YFe7Co5 [Imm2]
functional: DFT-r2SCAN
Y 4d partial density of states at the Fermi level per eV per Y atom: 0.40
Fe 3d partial density of states at the Fermi level per eV per Fe atom: 0.52
Co 3d partial density of states at the Fermi level per eV per Co atom: 0.57

La2CuFeO6 [P2_1/c]
functional: DFT-HSE06
magnetization M: 0.3 Bohr magnetons per atom